| Crystal | Space group | System | Method | HSE06 ΔE_ads(F) [eV] |
|---|---|---|---|---|
| BaLa2O4 | Pnma | (010) facet | the study of adsorption in HSE06 (starting from r2SCAN's structures) | -0.271 |